[r2SCAN meta-GGA] tetragonal GdCo9Si2 in No. 141: shortest Co–Co bond length = 2.33 Å, NN Co–Si separation = 2.35 Å, NN Gd–Co separation = 3.05 Å
[HSE06 hybrid DFT] orthorhombic PdAu5 in No. 65: enthalpy of formation = -0.08 eV/atom
[r2SCAN meta-GGA] orthorhombic LaAu2In4 in No. 62: interband contribution to ε_2 at 0.5 eV = 74, interband contribution to ε_2 at 0.75 eV = 50, interband contribution to ε_2 at 1 eV = 43, interband contribution to ε_2 at 1.25 eV = 37, interband contribution to ε_2 at 1.5 eV = 35, interband contribution to ε_2 at 2 eV = 29
[r2SCAN meta-GGA] tetragonal Fe5CoPt2 in No. 139: NN Fe–Co separation = 2.58 Å, shortest Fe–Fe bond length = 2.58 Å, NN Fe–Pt separation = 2.58 Å
[r2SCAN meta-GGA] tetragonal TiTaMoRu in No. 99: unscreened Drude plasma energy = 5.72 eV, lowest bare plasma energy over all polarisations = 5.26 eV, lowest volume plasmon energy E_p = 11.19 eV, solar absorptance at zero transmittance = 39 %, visible light transmittance of a 10 nm film = 15 %, width of the hyperbolic frequency range = 0.00 eV
[r2SCAN+U] monoclinic Tl3CuMn2Cl9 in No. 12: enthalpy of formation = -1.28 eV/atom
[HSE06 hybrid DFT] cubic Li2PtH6 in No. 225: computed E_gap = 3.90 eV
[r2SCAN+U] CsRb2NpF6 in C2/m: NN Np–F separation = 2.32 Å, NN Rb–F separation = 2.78 Å, NN Cs–F separation = 2.90 Å
[DD-r2SCANH with spin-orbit coupling] low-temperature Pb3O4: computed E_gap = 2.63 eV [measured: Pb3O4 (red lead, P42/mbc): band gap 2.14 eV]
[r2SCAN+rVV10] Cu2Se3 in P-1: atomic volume = 21.7 A^3/atom
[DFT (PBEsol)] MgHfAgB3 in P-3m1: electrical resistivity at 300 K = 11.9 μΩ-cm
[r2SCAN+rVV10] monoclinic ZrW2O8 in No. 12: average electron effective mass = 1.10 m_e
[r2SCAN meta-GGA] tetragonal Hf5Co4Pd in No. 123: NN Hf–Co separation = 2.74 Å, NN Hf–Pd separation = 2.87 Å
[DFT-LDA] cubic Ti3AuN in No. 221 (remark: without LO-TO splitting): maximum zone-center phonon frequency (no LO-TO splitting) = 689 cm^-1
[r2SCAN+SOC] HSCl7 in P-1: spin-orbit-induced spin splitting in the valence band = 0.00 meV, valence-band spin-splitting coefficient α = 0.00 eV Å, conduction-band spin splitting = 0.00 meV, k-linear conduction-band spin-splitting coefficient = 0.00 eV Å
[r2SCAN with HSE06 band edges] rutile GeO2 in P42/mnm, O vacancy, in the growth that favours it most (remark: further charges may be stable): E_form (E_F at midgap) = 1.19 eV
[r2SCAN+rVV10] tetragonal Rb2TeCl4 in No. 139: volumetric mass density = 3.18 g cm⁻³, formation energy with respect to competing phases = 46 meV/atom, cohesive energy of the solid = 2.93 eV/atom
[r2SCAN+SOC] LuBi3O6 in R-3, holes: largest ratio of power factor to scattering time at 300 K = 13 ×10¹⁰ W/(m K² s), largest ratio of power factor to scattering time at 600 K = 15 ×10¹⁰ W/(m K² s), largest ratio of power factor to scattering time at 900 K = 16 ×10¹⁰ W/(m K² s)
[r2SCAN+rVV10 with HSE06 band edges] orthorhombic BPS4 in No. 23, Al atom occupying a B lattice site (AlB), optimal growth conditions for forming the defect: energy of formation for net charge 0 with the electron chemical potential at the VBM = 0.30 eV
[r2SCAN meta-GGA] cubic Ni4AuS8 in No. 216, neutral Au on the Ni site (AuNi), 26-atom supercell, referenced to the pure elements: energy of formation = 1.99 eV
[r2SCAN meta-GGA] cubic Np3Tl in No. 221: magnetic moment = 3.57 μ_B/atom
[r2SCAN meta-GGA] orthorhombic LaPtAg2 in No. 63: width of the hyperbolic frequency range = 0.00 eV, mean interband ε″ (800–2500 nm) = 28
[r2SCAN meta-GGA] hexagonal Ni5Sb4Se in No. 194: enthalpy of formation = -0.23 eV/atom
[WC] rhombohedral CoPt2Pd in No. 166, (11-20)-oriented surface, 6.8 Å thick: density of states N(E) averaged over approximately E_F ± 0.2 eV = 1.188 states/eV per atom, spin polarization ratio near the Fermi energy = -26.84 %, largest local spin magnetic moment μ_spin = 2.111 μB